Simulation summary

| Formula | Symmetry | Method | Reflectivity (450 nm) [%] | Reflectivity (550 nm) [%] | Reflectivity (633 nm) [%] | Reflectivity (650 nm) [%] |
|---|---|---|---|---|---|---|
| rhombohedral NpPo | R-3m, no. 166 | r2SCAN+rVV10 | 24 | 30 | 34 | 34 |
| tetragonal Mg5Ag4In4 | I4/m, no. 87 | DFT (r2SCAN) | 82 | 82 | 83 | 83 |
| triclinic Ag5Al2 | P-1, no. 2 | DFT (r2SCAN) | 64 | 65 | 69 | 70 |
| Hf2Fe3Ir | R-3m | DFT (r2SCAN) | 54 | 57 | 62 | 62 |
| tetragonal NiPd2Cu | P4/mmm, no. 123 | DFT (r2SCAN) | 60 | 66 | 68 | 68 |
| Sr2IrSi | Amm2 | DFT (r2SCAN) | 50 | 46 | 50 | 50 |
| rhombohedral ordered ScTe0.5Se0.5 | R-3m, no. 166 | DFT (r2SCAN) | 21 | 28 | 46 | 49 |
| trigonal NiAgBi2 | P-3m1, no. 164 | DFT (r2SCAN) | 62 | 60 | 64 | 64 |
| orthorhombic Y6In5Sn | Immm, no. 71 | DFT (r2SCAN) | 61 | 60 | 60 | 60 |
| ScPd3Au3 | R-3 | DFT (r2SCAN) | 54 | 55 | 57 | 57 |
| orthorhombic La3Ge4 | Immm, no. 71 | DFT (r2SCAN) | 47 | 41 | 42 | 43 |
| orthorhombic MgAgAl | Amm2, no. 38 | DFT (r2SCAN) | 75 | 74 | 76 | 76 |